First-principles data

At the r2SCAN+U level, Li2Mn3GaO8 (space group C2/m) shows an electric field gradient V_zz at Li of -0.027 ×10²¹ V/m², an EFG asymmetry parameter η at the Li site of 0.08, a Li quadrupolar coupling constant C_Q (absolute value) of 0.026 MHz, a highest-frequency Li NQR line of 0.013 MHz, an electric field gradient V_zz at Ga of -3.86 ×10²¹ V/m² and an EFG asymmetry parameter η at the Ga site of 0.65.
According to r²SCAN, Rb_Ba (site 2 of 2) in Ba2Bi2O7 (space group Imma) (1/8 substitution) has a cell length a of 7.993 Å, a b-axis lattice constant of 11.09 Å, a cell length c of 8.192 Å, a doped-site bond distance d_avg, averaged over the 8 nearest neighbours of 2.945 Å and a change in cell volume per atom of 0.418 %.
At the HISS level, ZrCoNiSi2 (space group I-4m2) (-2% uniaxial strain along [001]) shows a computed VBM–CBM gap of 0.00 eV.
According to r²SCAN, a random alloy of W0.25Nb0.75 (space group Im-3m) has a ΔH_f of -0.01 eV per atom.
According to r²SCAN, Rb2Al2O(PO4)2 (space group P-1) has an effective electron mass at 8° to the b* axis of 0.46 mₑ, an electron m* at 20° relative to [10−1] of 0.50 mₑ and an electron m* at 9° relative to [101] of 0.51 mₑ.
At the HSE06 with spin–orbit coupling level, Sr3GeN3 (space group R-3) shows an a-axis electrical conductivity per relaxation time σ/τ of the undoped material at 600 K of 0.0027 ×10¹⁸ per Ω m s, an a-axis electrical conductivity per relaxation time σ/τ of the undoped material at 900 K of 0.062 ×10¹⁸ per Ω m s, an undoped electrical conductivity over relaxation time along the c axis at 600 K of 0.0039 ×10¹⁸ per Ω m s and an undoped electrical conductivity over relaxation time along the c axis at 900 K of 0.085 ×10¹⁸ per Ω m s.
At the r²SCAN level, AgB3O5 (space group Pna21) (temperature: 600 K) shows a median free path ℓ of the phonons that carry heat of 1.0 nm, a v_median of heat-carrying phonons of 1.9 km/s and a median relaxation time of heat-carrying phonons of 0.59 ps.
According to r2SCAN+rVV10 shifted to the HSE06 gap, Cs4CuP2Cl12 (space group C2/m) has a refractive index in the long-wavelength limit of 1.94, an ion-clamped dielectric constant of 3.76, a refractive index n (λ = 589 nm) of 2.17, a zero-frequency electronic birefringence Δn(0) of 0.044, a double refraction for 589 nm light of 0.391 and a direct absorption edge (α = 1 μm⁻¹) of 2.24 eV.
At the r2SCAN+rVV10 shifted to the HSE06 gap level, Rb4PdP2Se8 (space group P-1) shows a refractive index in the long-wavelength limit of 2.21, an ion-clamped dielectric constant of 4.90, a refractive index n (λ = 589 nm) of 2.38, a zero-frequency electronic birefringence Δn(0) of 0.228, a double refraction for 589 nm light of 0.313 and a direct absorption edge (α = 1 μm⁻¹) of 2.49 eV.
According to TM, MgAg2SiSe4 (space group I-42m) (uniaxial [001] strain of -1.5%) has a computed min. direct gap of 1.030 eV.
At the r²SCAN level, Rh3CuIn2 (space group P4/mmm) shows an electric field gradient V_zz at Cu of 2.32 ×10²¹ V/m², an EFG asymmetry parameter η at the Cu site of 0.00, a Cu quadrupolar coupling constant C_Q (absolute value) of 12.4 MHz, a highest-frequency Cu NQR line of 6.18 MHz, an electric field gradient V_zz at In of -1.13 ×10²¹ V/m² and an EFG asymmetry parameter η at the In site of 0.00.
According to r²SCAN, the (100) surface of NpBe13 (space group Fm-3c) (2 Be termination above 2 Be and 5 Be) has a work function Φ of 4.98 eV.
According to r2SCAN+rVV10, Rb2SnTe2S (space group P-1) has a Sn–S nearest-neighbor distance of 2.48 Å, a Sn–Te nearest-neighbor distance of 2.68 Å and a Rb–S nearest-neighbor distance of 3.49 Å.
At the r2SCAN+rVV10 level, Na2MgGeBr6 (space group R3) shows an electric field gradient V_zz at Mg of 0.121 ×10²¹ V/m², an EFG asymmetry parameter η at the Mg site of 0.00, a Mg quadrupolar coupling constant C_Q (absolute value) of 0.582 MHz, a highest-frequency Mg NQR line of 0.175 MHz, an electric field gradient V_zz at Ge of -0.028 ×10²¹ V/m² and an EFG asymmetry parameter η at the Ge site of 0.00.
According to HSEsol, the (100) surface of LiRuO3 (space group Pnma) (10.3 Å thin film) (remark: doubtful: it includes the strain energy of another functional's geometry) has a surface energy γ of 0.73 J m⁻².
According to r2SCAN+rVV10 with HSE06 band edges, H_i in ordered Cd0.25Zn0.75Se (space group P-4m2) (under the most favorable growth conditions for the defect) has a formation energy (E_F = E_g/2) of 1.93 eV.